DFT results

r2SCAN+rVV10 run on V₃O₂Te₄ (space group #12) finished: modulus of rigidity = 13.9 GPa, Young's modulus E = 36.0 GPa, Poisson's coefficient ν = 0.29, theoretical density = 5.42 g/cm³, bulk modulus (K) = 18.0 GPa, A^U = 8.0
r²SCAN run on thortveitite (Sc₂Si₂O₇) finished: specific heat c at T = 300 K = 0.709 kJ/(kg K)
r²SCAN run on Y-Ni-Sn compound YNi₂Sn (space group #225) finished: volume per atom = 16.7 Å3/atom
r2SCAN+U run on BiCu₂O₂(AsO₄) (space group #62) finished: occupation n_4s per As atom = 0.5, As 4s-band center vs. VBM (occupied states) = -9.02 eV, occupation n_4p per As atom = 1.2, As 4p-band center vs. VBM (occupied states) = -5.21 eV, occupation n_2p per O atom = 5.0, O 2p-band center vs. VBM (occupied states) = -2.98 eV